Formula & Space group & Method & Computed band gap [eV] \\
\hline
GeSSe & I212121 & TASK & 2.75 \\